[r2SCAN] Gd3MgO (Pm-3m): magnetic moment = 0.0 μB/atom
[LDA] Ta2TiO6 (C2/m), C2/m ordering, 67% unlike pairs: magnetic moment = 0.1 μB/atom
[HSE06] stannite-type Cu2MgSnS4: magnetic moment = 0.0 μB/atom
[r2SCAN] ordered AgIn0.5Ga0.5Te2 (I-4): magnetic moment = 0.0 μB/atom
[r2SCAN] double perovskite Ca2MnReO6 (P2_1/c): magnetic moment = 0.0 μB/atom
[r2SCAN] TaCo2 (Fd-3m): magnetic moment = 1.0 μB/atom
[r²SCAN+U] MgCo3MnO8 (C2): magnetic moment = 0.0 μB/atom
[r²SCAN+rVV10] SnIrO4 (Pmmm) (remark: the magnetic order is undecided): magnetic moment = 0.0 μB/atom
[r²SCAN+U] Ag3CrBr2F6 (P-1): magnetic moment = 0.0 μB/atom
[r²SCAN+rVV10] KTl2UTe4 (P2/m): magnetic moment = 0.2 μB/atom
[r2SCAN] FePd4Co2Pt2 (C2/m): magnetic moment = 1.1 μB/atom
[r²SCAN+rVV10] K3Ce3HfSe8 (R-3m): magnetic moment = 0.2 μB/atom
[r²SCAN+rVV10] ordered Y2Se0.25S0.75 (R-3m): magnetic moment = 0.0 μB/atom
[r²SCAN+rVV10] InCl2F (Immm): magnetic moment = 0.0 μB/atom
[r2SCAN] CrFe2Pt9 (P4/mmm): magnetic moment = 0.0 μB/atom
[PBEsol+SOC] Co5Ge (P2/m): magnetic moment = 1.1 μB/atom
[r2SCAN] FeCo4Al3 (P4/mmm): magnetic moment = 0.0 μB/atom
[r2SCAN] V8Fe (I4/mmm): magnetic moment = 0.2 μB/atom
[HSE06] YAlGeO5 (Pbam): magnetic moment = 0.0 μB/atom
[r2SCAN] Co3Ni2Rh2 (C2/m): magnetic moment = 1.3 μB/atom
[r2SCAN] Pd12Pt3Ag (P4/mmm): magnetic moment = 0.3 μB/atom
[r2SCAN] Cu3Se2F2 (P21/c): magnetic moment = 0.0 μB/atom
[r²SCAN+rVV10] GeMoO5 (P4/n): magnetic moment = 0.0 μB/atom
[r2SCAN] Ta4W3Ru (Pmmm): magnetic moment = 0.0 μB/atom
[BEEF-vdW] Ni2In-type MnFeGe, +2% [1-100] uniaxial strain: magnetic moment = 1.5 μB/atom
[r2SCAN] Sr2Nb8O11 (I4/mmm): magnetic moment = 0.0 μB/atom
[r²SCAN+U] RaEuCuFeO5 (P4mm): magnetic moment = 0.0 μB/atom
[HSE06] CsCrTe2 (R3m), +0.5% biaxial strain in the (0001) plane: magnetic moment = 0.8 μB/atom
[r2SCAN] Sc8CuIn3 (P6_3mc): magnetic moment = 0.1 μB/atom
[PBEsol] MnBAsO (Pmc2_1): magnetic moment = 0.0 μB/atom
[LDA] Cu2Sb-type MnAlGe (P4/nmm), +1% uniaxial strain along [100]: magnetic moment = 0.7 μB/atom [experiment: unstrained MnAlGe (Cu2Sb type, P4/nmm): saturation moment per atom = 0.567 μB (spontaneous moment)]
[r2SCAN] Nb2Co3Ag2 (R3m): magnetic moment = 0.7 μB/atom